{"compound": "orthorhombic Pd1 Ru1 W1", "space_group": "Cmcm", "method": "r2SCAN meta-GGA", "field gradient Vzz (Pd) [×10²¹ V/m²]": -5.45, "field gradient's asymmetry (Pd)": 0.88, "quadrupole coupling size (Pd) [MHz]": 86.9, "highest NQR line (Pd) [MHz]": 23.4}
{"compound": "Sc11Pd4Zn9", "space_group": "Cmmm", "method": "r2SCAN meta-GGA", "plasma frequency [eV]": 3.11, "rms Fermi velocity [×10⁵ m/s]": 3.21, "resistivity times mean free path [×10⁻¹⁶ Ω m²]": 17.8, "lowest plasma frequency [eV]": 2.33, "highest plasma frequency [eV]": 4.10, "resistivity times mean free path along best axis [×10⁻¹⁶ Ω m²]": 11.4}
{"compound": "Bi2ZnNiO6", "space_group": "P21/c", "method": "r²SCAN+U", "states at the Fermi level [per eV per atom]": 0.079}
{"compound": "tetragonal Au1 Ca2 In8", "space_group": "P4/mmm", "method": "r2SCAN meta-GGA", "states at Fermi level with spin-orbit coupling [per eV per atom]": 0.42}
{"compound": "BaSi2", "space_group": "P4332", "system": "-1% biaxial strain in the (111) plane", "method": "SG4", "lowest optical phonon at the zone centre (negative if imaginary) [cm⁻¹]": 56.67}
{"compound": "tetragonal Pt3 Ru1 Sc2 Si4", "space_group": "P-4m2", "method": "r2SCAN meta-GGA", "interband ε2 (3 eV)": 14, "interband ε2 (5 eV)": 7.9}
{"compound": "monoclinic Ba2 Cd1 H6 O16 P4(1 0 0)", "space_group": "P21/c", "system": "terminated by HO (out of HO2), with H, half a layer of O, half a layer of O, P, O (out of HO2) and H beneath, from the bulk band edges", "method": "r2SCAN meta-GGA", "surface ionization energy [eV]": 7.81}
{"compound": "Ga1 N1", "system": "C_N–Ge_Ga", "method": "HSE06 hybrid DFT", "net spin moment (charge +1) [μB]": 1, "net spin moment (charge 0) [μB]": 0}
{"compound": "monoclinic Ba2 O6 Pu1 Ta1", "space_group": "C2/m", "method": "r²SCAN+U", "mean Bader charge (Ba) [e]": 1.58, "mean Bader charge (Pu) [e]": 2.08, "mean Bader charge (Ta) [e]": 2.99, "mean Bader charge (O) [e]": -1.37}
{"compound": "hexagonal Cl4 Er1 H2 Pr1", "space_group": "P-6m2", "system": "Pr_i center, assuming phase equilibrium with the bulk decomposition products", "method": "r²SCAN+rVV10 with HSE06 band edges", "formation energy with Fermi level at valence band top (charge +2) [eV]": -4.89, "formation energy with Fermi level at valence band top (charge +1) [eV]": -1.39, "formation energy with Fermi level at valence band top (charge 0) [eV]": 2.71, "formation energy with Fermi level at valence band top (charge -1) [eV]": 7.77}
{"compound": "monoclinic As2 Ba1", "space_group": "Pc", "method": "r²SCAN+rVV10", "bulk over shear modulus": 1.82, "longitudinal sound speed [km/s]": 3.50, "transverse sound speed [km/s]": 1.97, "mean sound speed [km/s]": 2.19, "Debye temperature [K]": 211, "minimum lattice thermal conductivity [W/(m K)]": 0.43}
{"compound": "rhombohedral Ca1 F6 Rh1", "space_group": "R-3", "method": "r2SCAN meta-GGA", "rms displacement at 298 K (Ca, c) [Å]": 0.126, "rms displacement at 298 K (Ca, perpendicular to c) [Å]": 0.148, "rms displacement at 298 K (Rh, c) [Å]": 0.108, "rms displacement at 298 K (Rh, perpendicular to c) [Å]": 0.124, "rms displacement at 298 K (F, c) [Å]": 0.167, "rms displacement at 298 K (F, perpendicular to c) [Å]": 0.167}